Simulation summary

r²SCAN run on monoclinic scandium oxyfluoride, (001) surface, O-terminated, with F beneath finished: surface energy = 1.42 J/m²
HSE run on ScAg2InO4 (P-3m1), (10-10) surface, 14.0 Å thick layer finished: surface energy = 0.71 J/m²
r²SCAN run on DyTl (Pm-3m), (211) surface finished: surface energy = 0.95 J/m²
HSE12s run on Sc5S2 (C2/c), (001) surface, 9.3 Å thick layer (remark: doubtful: it includes the strain energy of another functional's geometry) finished: surface energy = 1.31 J/m²
GGA-PBEsol run on C14 MgIr2, (11-23) surface finished: surface energy = 2.20 J/m²
r²SCAN run on Ti2C (R-3m), (10-14) surface finished: surface energy = 2.04 J/m²
r²SCAN run on Pr2NiSn6 (Cmmm), (100) surface, non-spin-polarized finished: surface energy = 0.86 J/m²
r²SCAN run on Na3GaAs2 (Ibam), (011) surface finished: surface energy = 0.43 J/m²
r²SCAN run on scheelite-type hafnium silicate, (001) surface finished: surface energy = 1.19 J/m²
r²SCAN run on Lu11HfSb3SiO28 (C2/m), (40-1) surface finished: surface energy = 1.26 J/m²
r²SCAN run on Ba4Nd2Cu5TaO14 (P4/mbm), (001) surface finished: surface energy = 1.37 J/m²